Simulation summary

Within DFT-HSE06, SrNiPdAlSi (space group Pma2) is found to have a formation energy of -0.64 eV/atom.

Pt2Hf8N7 (space group R3m) was studied in DFT-r2SCAN, where its formation energy equals -1.68 eV/atom.